ordered ZnTe0.6Se0.4 (space group #5); PET-MAD-S 1.6 (machine-learned potential); elastic Debye temperature: 243.6 K